Computed values

At the r2SCAN meta-GGA level, NiTi amorphous alloy (atomic ratio Ni:Ti = 65:35) (remark: a learned potential made the glass; some cells are partly ordered) shows a resistivity ρ at 300 K (Kubo-Greenwood) of 188 uOhm cm.